[LDA] FeCuSi (space group Cmcm, #63), pressurized to 16 GPa: net magnetization = 0.00 μB per atom
[r2SCAN] V₅S₉ (space group Cm, #8) (remark: the magnetic order is undecided): net magnetization = 0.14 μB per atom